Computed values

crystal	symmetry	functional	result
monoclinic FeMo2Ti8	C2/m	r2SCAN	orbital-resolved DOS at EF for Ti 3d (eV⁻¹ per Ti atom) 0.91; orbital-resolved DOS at EF for Mo 4d (eV⁻¹ per Mo atom) 0.45; orbital-resolved DOS at EF for Fe 3d (eV⁻¹ per Fe atom) 0.46
monoclinic BaCe2K3O6	C2/m	r2SCAN+U	orbital-resolved DOS at EF for Ba 5d (eV⁻¹ per Ba atom) 0.030; orbital-resolved DOS at EF for Ce 5d (eV⁻¹ per Ce atom) 0.005; orbital-resolved DOS at EF for Ce 4f (eV⁻¹ per Ce atom) 4.47; orbital-resolved DOS at EF for O 2p (eV⁻¹ per O atom) 0.009
orthorhombic Ca3Cu2Sb3	Cmcm	r2SCAN	orbital-resolved DOS at EF for Ca 3d (eV⁻¹ per Ca atom) 0.17; orbital-resolved DOS at EF for Cu 3d (eV⁻¹ per Cu atom) 0.11; orbital-resolved DOS at EF for Sb 5s (eV⁻¹ per Sb atom) 0.020; orbital-resolved DOS at EF for Sb 5p (eV⁻¹ per Sb atom) 0.40
trigonal Mg3Pd4Y2	P-3m1	r2SCAN	orbital-resolved DOS at EF for Y 4d (eV⁻¹ per Y atom) 0.86; orbital-resolved DOS at EF for Pd 4d (eV⁻¹ per Pd atom) 0.17
rhombohedral Ir3SiY2	R-3m	r2SCAN	orbital-resolved DOS at EF for Y 4d (eV⁻¹ per Y atom) 0.46; orbital-resolved DOS at EF for Ir 5d (eV⁻¹ per Ir atom) 0.51; orbital-resolved DOS at EF for Si 3p (eV⁻¹ per Si atom) 0.34
Ta5MnFe4	P4/mmm	r2SCAN	orbital-resolved DOS at EF for Ta 5d (eV⁻¹ per Ta atom) 0.54; orbital-resolved DOS at EF for Mn 3d (eV⁻¹ per Mn atom) 0.32; orbital-resolved DOS at EF for Fe 3d (eV⁻¹ per Fe atom) 0.47
Cs2BaOs3O12	R-3m	r2SCAN	orbital-resolved DOS at EF for Ba 5d (eV⁻¹ per Ba atom) 0.022; orbital-resolved DOS at EF for Os 5d (eV⁻¹ per Os atom) 0.39; orbital-resolved DOS at EF for O 2p (eV⁻¹ per O atom) 0.083
Ca2Rh4CuAs3	P-4m2	r2SCAN	orbital-resolved DOS at EF for Ca 3d (eV⁻¹ per Ca atom) 0.36; orbital-resolved DOS at EF for Rh 4d (eV⁻¹ per Rh atom) 0.64; orbital-resolved DOS at EF for Cu 3d (eV⁻¹ per Cu atom) 0.24; orbital-resolved DOS at EF for As 4s (eV⁻¹ per As atom) 0.042; orbital-resolved DOS at EF for As 4p (eV⁻¹ per As atom) 0.54
La2YZnTe5	Cmc21	r2SCAN+rVV10	orbital-resolved DOS at EF for La 5d (eV⁻¹ per La atom) 0.52; orbital-resolved DOS at EF for La 4f (eV⁻¹ per La atom) 0.18; orbital-resolved DOS at EF for Y 4d (eV⁻¹ per Y atom) 0.41; orbital-resolved DOS at EF for Zn 3d (eV⁻¹ per Zn atom) 0.002; orbital-resolved DOS at EF for Te 5s (eV⁻¹ per Te atom) 0.004; orbital-resolved DOS at EF for Te 5p (eV⁻¹ per Te atom) 0.036
orthorhombic AlPt3Y3	Cmcm	r2SCAN	orbital-resolved DOS at EF for Y 4d (eV⁻¹ per Y atom) 0.61; orbital-resolved DOS at EF for Pt 5d (eV⁻¹ per Pt atom) 0.13; orbital-resolved DOS at EF for Al 3p (eV⁻¹ per Al atom) 0.56
monoclinic ordered Ta0.3Nb0.7	C2/m	r2SCAN	orbital-resolved DOS at EF for Ta 5d (eV⁻¹ per Ta atom) 1.13; orbital-resolved DOS at EF for Nb 4d (eV⁻¹ per Nb atom) 1.14
orthorhombic Au2Si2Y5	Cmce	r2SCAN	orbital-resolved DOS at EF for Y 4d (eV⁻¹ per Y atom) 0.89; orbital-resolved DOS at EF for Au 5d (eV⁻¹ per Au atom) 0.062; orbital-resolved DOS at EF for Si 3p (eV⁻¹ per Si atom) 0.31